Simulation summary

With r²SCAN, we obtain for Sr3Si4 in Immm a bulk modulus of 53 GPa.